Bi2TeO6 in Cmce, No. 64 / PBEsol+D3(BJ) (remark: doubtful: it includes the strain energy of another functional's geometry) / E_f -1.3 eV/atom
SrNiIrB2 in I-4m2 / DFT-r2SCAN / Drude plasma energy ħΩ_p 3.78 eV / root mean square (RMS) electron velocity on the Fermi surface 4.92 ×10⁵ m/s / ρ0λ product 17.9 ×10⁻¹⁶ Ω m² / smallest principal plasma frequency 3.47 eV / max. plasma freq. 4.33 eV / ρλ product along the best axis 13.1 ×10⁻¹⁶ Ω m²
ZrGe2F8 in C2/m, No. 12 / DFT-HSE06 / computed minimum vertical gap between the valence and conduction bands 5.77 eV / computed band gap in the presence of spin-orbit coupling 5.64 eV
niobium tungsten selenide NbWSe5 in P21/m, No. 11 / DFT-HSE06 / computed electronic band gap 0.0 eV
ordered MgHf0.5Zr0.5N2 in P2/m, No. 10, under biaxial strain of +2% in the (001) plane / r2SCANh / computed minimum direct energy gap 2.118 eV
Y4RuPd2 intermetallic in R-3m, No. 166 / DFT-r2SCAN / abs. cross section per particle volume (small sphere in water, 400–700 nm) 24 μm²/μm³ / abs. cross section per particle volume (small sphere in water, 700–1350 nm) 6.8 μm²/μm³
Ag9BS6 in P1, No. 1 / DFT-r2SCAN / elastic constant C45 -0.1 GPa / elastic constant C46 0.5 GPa / elastic constant C56 -0.4 GPa
CaZnAl intermetallic in F-43m, No. 216 / DFT-HSE06 / density of states within about 0.2 eV of the Fermi energy 0.744 states/eV per atom / ⟨vF⟩ 4.298 10⁵ m/s